First-principles data

compound & symmetry & functional & result \\
\hline
PtCaGe & Imm2 & r²SCAN & number of 5d electrons per platinum atom in filled states 9.2; occupied Pt 5d band centre relative to EF -3.15 eV; number of 4s electrons per germanium atom in filled states 1.6; occupied Ge 4s band centre relative to EF -8.70 eV; number of 4p electrons per germanium atom in filled states 3.2; occupied Ge 4p band centre relative to EF -3.00 eV \\
V₂MgK₂O₇ & P4₂/mnm & HSE06 & calculated energy band gap 5.3 eV \\